Simulation summary

C9H12BIO5 in P-1 by r2SCAN+rVV10 → mean C Bader volume 9.5 Å³, mean H Bader volume 5.5 Å³, mean B Bader volume 2.1 Å³, mean O Bader volume 14.9 Å³, mean I Bader volume 45.1 Å³
InIrO4 in P21/c by DFT-r2SCAN → EFG tensor eigenvalue Vzz for In 20.0 ×10²¹ V/m², (Vxx − Vyy)/Vzz at the In site 0.30, In NQCC (absolute value) 373 MHz, highest-frequency In NQR line 61.7 MHz
C12H26N8O10Pt in P-1 by r2SCAN+rVV10 → single-crystal elastic constant C24 -0.2 GPa, single-crystal elastic constant C25 -1.2 GPa, single-crystal elastic constant C26 -4.2 GPa, single-crystal elastic constant C34 3.3 GPa, single-crystal elastic constant C35 1.8 GPa, single-crystal elastic constant C36 -0.1 GPa
ordered Hf₀.₇₅Zr₀.₂₅O₂ in P1, #1, point defect Al_Zr by r2SCAN with HSE06 band edges (remark: further charges may be stable) → zero-phonon line (ZPL) for electron capture at q = 0 4.72 eV, structural relaxation energy after a defect of charge 0 captures an electron 1.34 eV, mean phonon energy of the q → q − 1 electron-capture transition with q = 0 53 meV, lower-bound Huang-Rhys factor for capture of an electron by the defect with charge 0 25.2, classical barrier for nonradiative electron capture in the 0 charge state 2.13 eV, emission peak energy for radiative electron capture in charge state 0 3.38 eV
Ag₃TeI in R3, #146 by r2SCAN+rVV10 → I NQCC (absolute value) 6.02 MHz, highest-frequency I NQR line 1.81 MHz
corundum-type diindium trioxide, point defect Cr_In, growth conditions most conducive to defect formation by r2SCAN with HSE06 band edges → defect formation energy at the valence band maximum (q = +3) -3.66 eV, defect formation energy at the valence band maximum (q = +2) -2.71 eV, defect formation energy at the valence band maximum (q = +1) -1.41 eV, defect formation energy at the valence band maximum (q = 0) 0.46 eV
HfGeN₂O in Cc, #9, -0.5% equibiaxial strain in (001) by DFT-r2SCAN → me* 0.60 m₀
ZnBi₂O₅ in Pbca, #61 by DFT-r2SCAN → shear modulus μ 42 GPa, Young's modulus E 111 GPa
GaHo in Cmcm, #63 by DFT-r2SCAN → interband ε2 at 0.5 eV 28, interband ε2 at 0.75 eV 28, interband ε2 at 1 eV 24, interband ε2 at 1.25 eV 19, interband ε2 at 1.5 eV 19, interband ε2 at 2 eV 15
Rh₂NiFe in I4̄m2, #119 by DFT-r2SCAN → magnetisation μ0M 1.21 T, degree of spin polarisation at the Fermi energy 16 %
Ca3Al3TaSi2O14 in P321 by DFT-r2SCAN (remark: signs depend on the cell's orientation) → e11 -0.31 C/m², e14 0.44 C/m²
Cs2RbGe2Br7 in C2/m, interstitial Ge by r2SCAN+rVV10 with HSE06 band edges (remark: further charges may be stable) → charge-state transition level (+2/+1) referenced to the VBM 0.65 eV, charge-state transition level (+2/+1) under the CBM 1.12 eV, charge-state transition level (+1/0) referenced to the VBM 0.76 eV, donor ionization energy (+1/0) 1.01 eV
Pm-3m LaMg(100) on I4/mmm K2HgO2(001) by r2SCAN+rVV10 with HSE06 band edges (remark: this method failed a lab check: a barrier's change between two metals on one substrate) → Schottky barrier Φn 2.60 eV, Schottky barrier Φp 0.69 eV
ScInO3 in R-3 by G0W0@r2SCAN, with spin-orbit coupling where it matters, at 300 K → DOS mass of holes mdh from G0W0 quasiparticle bands 10.27 m₀
bilayer of Hf₃Te₂ by r2SCAN+rVV10 (remark: this method failed a lab check: work of separation) → interlayer separation energy 0.451 J m-2
Li₄GeRuO₆ in C2, #5 by DFT-r2SCAN → magnetisation μ0M 0.22 T